FeRh$_4$VZn$_2$ (P4/mmm)
functional: r2SCAN + spin-orbit coupling
spin magnetisation: 0.55 T

AlCo$_4$Ge (Pmc2$_1$)
functional: r2SCAN + spin-orbit coupling
spin magnetisation: 0.80 T

K2MnW3O12 (R-3m)
functional: r2SCAN + spin-orbit coupling
spin magnetisation: 0.14 T

Ni$_2$PtZn (P4/mmm)
functional: r2SCAN + spin-orbit coupling
spin magnetisation: 0.32 T

Ni$_9$PdTi$_2$ (P4/mmm)
functional: r2SCAN + spin-orbit coupling
spin magnetisation: 0.18 T

FeNbSc (Amm2)
functional: r2SCAN + spin-orbit coupling
spin magnetisation: 0.25 T

CuNi (Pnma)
functional: r2SCAN + spin-orbit coupling
spin magnetisation: 0.26 T

AuCoPd$_4$ (Pmmm)
functional: r2SCAN + spin-orbit coupling
spin magnetisation: 0.42 T

In$_2$MnNi$_9$ (P4/mmm)
functional: r2SCAN + spin-orbit coupling
spin magnetisation: 0.60 T

FeIn$_2$NiRh$_4$ (P4/mmm)
functional: r2SCAN + spin-orbit coupling
spin magnetisation: 0.63 T

Cl$_8$LiNa$_4$V (Cmmm)
functional: r2SCAN + spin-orbit coupling
spin magnetisation: 0.07 T

CoCr$_2$Te$_4$ (C2/m)
functional: r2SCAN + spin-orbit coupling
spin magnetisation: 0.54 T